First-principles data

We ran r2SCAN+rVV10 on P-62m TaN(10-10) on I4/mmm HfH2(101) and found that its shortest distance across is 1.93 Å. When trigonal Mg$_{2}$Ga$_{2}$Se$_{4}$S (P$\bar{3}$m1, #164) is calculated with PBEsol, with the gap widened to HSE06's, the electronic permittivity with the gap widened to HSE06's is 6.2 and the static permittivity with the gap widened to HSE06's is 11.9. We ran MACE-MPA-0 (machine-learned potential) on tetragonal Mn$_{5}$Ga$_{3}$ (I4/mcm, #140) (remark: without LO-TO splitting) and found that its top optical phonon is 249 cm-1. We ran DFT-r2SCAN on Sc5Sn2Sb (I4/mcm) and found that its electrons per atom (filled shells, Sc 3d) is 1.9, its band centre from the Fermi level (filled shells, Sc 3d) is -1.48 eV, its electrons per atom (filled shells, Sn 5s) is 1.4, its band centre from the Fermi level (filled shells, Sn 5s) is -7.81 eV, its electrons per atom (filled shells, Sn 5p) is 3.3 and its band centre from the Fermi level (filled shells, Sn 5p) is -2.52 eV.